First-principles data

Crystal	Symmetry	Method	Result
monoclinic GaSi2Te6	C2/c	r2SCAN+rVV10	N_4s(EF) of Ga in states/(eV·Ga atom) 0.017; N_4p(EF) of Ga in states/(eV·Ga atom) 0.041; N_3p(EF) of Si in states/(eV·Si atom) 0.043; N_5s(EF) of Te in states/(eV·Te atom) 0.010; N_5p(EF) of Te in states/(eV·Te atom) 0.61
rhombohedral PtBi2AgO6	R3	DFT-r2SCAN	N_4d(EF) of Ag in states/(eV·Ag atom) 0.21; N_6s(EF) of Bi in states/(eV·Bi atom) 0.27; N_6p(EF) of Bi in states/(eV·Bi atom) 0.071; N_5d(EF) of Pt in states/(eV·Pt atom) 0.78; N_2p(EF) of O in states/(eV·O atom) 0.44
monoclinic InAu2Sr8	C2/m	DFT-r2SCAN	N_4d(EF) of Sr in states/(eV·Sr atom) 0.66; N_5d(EF) of Au in states/(eV·Au atom) 0.028; N_5s(EF) of In in states/(eV·In atom) 0.019; N_5p(EF) of In in states/(eV·In atom) 1.00
cubic Pd3Ni	Pm-3m	DFT-r2SCAN	N_3d(EF) of Ni in states/(eV·Ni atom) 1.91; N_4d(EF) of Pd in states/(eV·Pd atom) 0.96
tetragonal ScY2CSb	P4/mmm	DFT-r2SCAN	N_4d(EF) of Y in states/(eV·Y atom) 0.79; N_3d(EF) of Sc in states/(eV·Sc atom) 1.18; N_2p(EF) of C in states/(eV·C atom) 0.12; N_5s(EF) of Sb in states/(eV·Sb atom) 0.022; N_5p(EF) of Sb in states/(eV·Sb atom) 0.094
monoclinic ZnPt6Ba2As	C2/m	DFT-r2SCAN	N_5d(EF) of Ba in states/(eV·Ba atom) 0.15; N_5d(EF) of Pt in states/(eV·Pt atom) 0.30; N_3d(EF) of Zn in states/(eV·Zn atom) 0.020; N_4s(EF) of As in states/(eV·As atom) 0.048; N_4p(EF) of As in states/(eV·As atom) 0.38
rhombohedral AlGa4Mg2Sr	R-3m	DFT-r2SCAN	N_4d(EF) of Sr in states/(eV·Sr atom) 0.54; N_4s(EF) of Ga in states/(eV·Ga atom) 0.12; N_4p(EF) of Ga in states/(eV·Ga atom) 0.37; N_3p(EF) of Al in states/(eV·Al atom) 0.27
cubic GaMn3N	Pm-3m	DFT-r2SCAN	N_3d(EF) of Mn in states/(eV·Mn atom) 0.64; N_4s(EF) of Ga in states/(eV·Ga atom) 0.044; N_4p(EF) of Ga in states/(eV·Ga atom) 0.38; N_2p(EF) of N in states/(eV·N atom) 0.087